Calculated properties

C12H10Cl2CdN2O4 (P-1) by r2SCAN (remark: doubtful) -> mh* (harmonic average over directions) 1.804 m_e
In₂Sc₂YN₅ (R3̄m) by r2SCAN -> mh* (harmonic average over directions) 0.440 m_e